With DD-RSH-CAM, we obtain for BaZnBiH (P3m1) a calculated energy band gap of 1.00 eV.
Calculations on BaZnGe (P6₃/mmc) with HSE06 + SOC yield a Seebeck coefficient at zero doping and 300 K with 1/τ(E) ∝ DOS(E) of 10 uV/K, a Seebeck coefficient at zero doping and 600 K with 1/τ(E) ∝ DOS(E) of 21 uV/K and a Seebeck coefficient at zero doping and 900 K with 1/τ(E) ∝ DOS(E) of 26 uV/K.
With DFT (r2SCAN), we obtain for LaRhC₂ (Amm2) a N_5d(EF) of La in states/(eV·La atom) of 0.14, a N_4f(EF) of La in states/(eV·La atom) of 0.041, a N_4d(EF) of Rh in states/(eV·Rh atom) of 0.20 and a N_2p(EF) of C in states/(eV·C atom) of 0.077.
Calculations on Rb₂VI₅Br (Fmm2) with hybrid DFT (HSE06) yield a max. abs. magnetic moment per V atom (within atomic spheres) of 1.19 μB.
With DFT (r2SCAN), we obtain for RbCr3S3 (P63/m) an average vibrational frequency of the rubidium atoms of 66 cm⁻¹, an average vibrational frequency of the chromium atoms of 205 cm⁻¹ and an average vibrational frequency of the sulfur atoms of 241 cm⁻¹.
With r2SCAN with HSE06 band edges, we obtain for the point defect Zr_Lu in Lu₃B₅O₁₂ (Pmna) (site 4e at 0.13 0 0) a zero-phonon line energy E_ZPL for capture of a hole by the defect with charge 0 of 4.90 eV, a Franck–Condon shift for hole capture at charge 0 of 0.91 eV, a mean phonon energy of the q → q + 1 hole-capture transition with q = 0 of 97 meV, a lower limit of the Huang-Rhys parameter for hole capture at q = 0 of 9.3, a classical barrier ΔEb for non-radiative hole capture in the 0 charge state of 4.41 eV and a peak emission energy Eem for hole capture at charge 0 (if radiative) of 3.99 eV.
Calculations on MnNi₂PdN (P4/mmm) with DFT (r2SCAN) yield a d(log moment)/d(log volume) of 0.70 and a K of 195 GPa.
Calculations on TiVI₆ (P3̄1m) with r2SCAN + SOC yield a μ_orb of V (spins ∥ c) of 0.017 μB and a μ_orb of I (spins ∥ c) of 0.001 μB.